Simulation summary

* DyCo4B (dysprosium cobalt boride) (P6/mmm): r²SCAN volume 12.2 Å³ per atom